Computed values

Gd6MnSi2S14 [P3] | r²SCAN | cell volume per atom: 21.2 Å³/atom